DFT results

When Na₂MgSnTe₄ [C2, No. 5] is calculated with r2SCAN+rVV10, the volume of the unit cell is 522.9 Å³ and the number of atoms in the cell is 16.
When HfNbAg [P4/nmm, No. 129] is calculated with MACE-MPA-0 (machine-learned potential), the volume of the unit cell (Z = 2) is 114.9 Å³.
We ran N12 on Rb₃CrSe₄ [I4̄3m, No. 217] and found that its volume of the unit cell (16 atoms) is 553.2 Å³ and its volume per atom is 34.58 Å³.
We ran MACE-MPA-0 (machine-learned potential) on KMgBiI₆ [P312, No. 149] and found that its volume of the unit cell is 422.0 Å³ and its number of atoms in the cell is 9.
We ran r²SCAN on LaFe₄Al₈ [P1, No. 1] and found that its volume of the unit cell (Z = 2) is 399.4 Å³ and its volume per atom is 15.36 Å³.
When AgCu₆ [R3̄m, No. 166] is calculated with LDA, the volume of the unit cell (hexagonal axes, Z = 3) is 245.9 Å³ and the volume per atom is 11.71 Å³.
We ran SevenNet-l3i5 (machine-learned potential) on KNaTl₂O₂ [Cm, No. 8] and found that its volume of the unit cell (12 atoms) is 280.4 Å³ and its volume per atom is 23.36 Å³.
We ran r2SCAN+D4 on HfSe₅ [Cmcm, No. 63] and found that its volume of the unit cell is 632.2 Å³, its number of formula units Z is 4 and its volume per atom is 26.34 Å³.
When HfTi2O6 [P42/mnm] is calculated with r²SCAN, the volume of the unit cell is 199.6 Å³ and the number of formula units Z is 2.
We ran GGA-PBEsol on A15 Ti₃Pd and found that its volume of the unit cell (Z = 2) is 124.7 Å³.
When NaLi₂Rh₃S₆ [R3̄, No. 148] is calculated with r²SCAN, the volume of the unit cell (hexagonal axes) is 595.4 Å³ and the number of formula units Z is 3.
We ran optB88-vdW on Hf₂GaN [R3m, No. 160] and found that its volume of the unit cell (hexagonal axes) is 186.6 Å³ and its number of atoms in the cell is 12.